Calculations on C1 Li1 Si1 (space group P-3m1) with r2SCAN yield a unit-cell volume (6 atoms) of 75.24 Å³.

With Stillinger-Weber (force field), we obtain for Cd1 Hg3 Se1 Te4 Zn1 (space group Cm) a unit-cell volume of 627.9 Å³ and a number of formula units Z of 2.

With LDA, we obtain for ZrO2 (space group P42/nmc) a unit cell volume of 65.24 Å³ and a number of formula units Z of 2.

Calculations on Ga8 O11 (space group C2/m) with r2SCAN yield a unit-cell volume of 1658 Å³, a number of atoms in the cell of 152 and a volume per atom of 10.91 Å³.

With PET-OMAD-S (machine-learned potential), we obtain for Ta2Si6C7Ge (space group R3m) a unit cell volume (hexagonal axes, Z = 3) of 588.1 Å³.

Calculations on Al1 Bi2 Ga1 (space group Ama2) with PBEsol yield a unit cell volume of 1019 Å³ and a number of atoms in the cell of 32.

With r2SCAN+U, we obtain for CuMgO2 (space group I41/amd) a unit cell volume of 152.2 Å³ and a number of atoms in the cell of 16.

Calculations on B1 C1 Sc1 (space group Cmcm) with r2SCAN yield a volume of the unit cell of 129.5 Å³ and a number of formula units Z of 4.

With r2SCAN+rVV10, we obtain for NaNbSb (space group P4/nmm) a unit cell volume (Z = 2) of 140.6 Å³ and a volume per atom of 23.44 Å³.

With r2SCAN, we obtain for O13 Rb2 W4 (space group P21/c) a unit cell volume of 1105 Å³ and a number of formula units Z of 4.

Calculations on Cs1 Mg2 P3 Zn2 (space group Pmmm) with r2SCAN yield a cell volume V of 185.9 Å³, a number of formula units Z of 1 and a volume per atom of 23.24 Å³.

With PBE, we obtain for ZnHgSe2 (space group P3m1) a volume of the unit cell (4 atoms) of 108.1 Å³ and a volume per atom of 27.03 Å³.

With r2SCAN+rVV10, we obtain for Ge1 Ir1 (space group P4/nmm) a volume of the conventional unit cell (Z = 2) of 59.95 Å³ and a volume per atom of 14.99 Å³.

With HISS, we obtain for CaInZnSi2 (space group I-4m2) a unit cell volume (Z = 2) of 210.0 Å³.

With PET-OMat-S (machine-learned potential), we obtain for Mn1 Sn2 (space group I4/mcm) a unit cell volume (Z = 4) of 232.2 Å³ and a volume per atom of 19.35 Å³.

With r2SCAN+rVV10, we obtain for Li5Cu3Te4 (space group P-43m) a cell volume V of 229.7 Å³ and a number of formula units Z of 1.

Calculations on Mg1 Pd5 (space group Cmmm) with r2SCAN yield a volume of the unit cell of 180.7 Å³ and a number of formula units Z of 2.

With r2SCAN, we obtain for B1 N4 Sc3 (space group Cmc21) a unit cell volume of 367.5 Å³, a number of atoms in the cell of 32 and a volume per atom of 11.49 Å³.

With BEEF-vdW, we obtain for Bi2 I4 O13 (space group P212121) a unit cell volume (Z = 4) of 1306 Å³.

With rev-vdW-DF2, we obtain for Al2 As3 B5 N4 (space group Imm2) a volume of the conventional unit cell of 333.2 Å³ and a number of atoms in the cell of 28.

Calculations on Al2 Rh2 Ru2 Ti1 Zr1 (space group P4mm) with HSE06 yield a volume of the conventional unit cell (8 atoms) of 115.8 Å³ and a volume per atom of 14.47 Å³.

Calculations on MgSi2Se5 (space group C2/m) with r2SCAN+rVV10 yield a unit-cell volume of 827.2 Å³ and a number of atoms in the cell of 32.

Calculations on Ca1 Cs1 In1 O3 (space group Cmcm) with r2SCAN yield a conventional cell volume of 421.9 Å³ and a number of formula units Z of 4.

With PET-OMat-S (machine-learned potential), we obtain for CoAuC2Se2 (space group Pc) a cell volume of 164.0 Å³, a number of formula units Z of 2 and a volume per atom of 13.67 Å³.

Calculations on Al1 Ga1 P2 (space group R3m) with PBE yield a conventional cell volume (hexagonal axes, 12 atoms) of 250.4 Å³.

Calculations on As2 Sb2 Se3 Te3 (space group P-1) with r2SCAN+D3(BJ) yield a cell volume (10 atoms) of 278.7 Å³.

Calculations on hexagonal TiB2 with r2SCAN yield a cell volume of 25.53 Å³, a number of formula units Z of 1 and a volume per atom of 8.511 Å³.

Calculations on TaNbSe5 (space group Pmn21) with MACE-MPA-0+D3(BJ) (machine-learned potential) yield a unit cell volume of 438.7 Å³, a number of formula units Z of 2 and a volume per atom of 31.34 Å³.

Calculations on Ba1 C2 N2 O2 (space group R-3c) with r2SCAN+rVV10 yield a cell volume V (hexagonal axes, Z = 18) of 1731 Å³.

With SevenNet-l3i5+D3(BJ) (machine-learned potential), we obtain for Sr2ZrTiO6 (space group Fm-3m) a conventional cell volume of 528.8 Å³, a number of formula units Z of 4 and a volume per atom of 13.22 Å³.

Calculations on Be1 S2 Zn1 (space group Cm) with PBEsol yield a unit-cell volume (Z = 4) of 264.4 Å³.

With SevenNet-l3i5 (machine-learned potential), we obtain for As1 Ga5 P4 (space group Imm2) a unit cell volume of 426.5 Å³, a number of formula units Z of 2 and a volume per atom of 21.33 Å³.